First-principles data

Crystal  Space group  Case  Functional  Calculated band gap [eV]
RbAg2U2S6  P-1, triclinic  -  HSE  0.4
MgZn2Cl6  C2/m  on the lattice of MgMn2Cl6  rVV10  3.7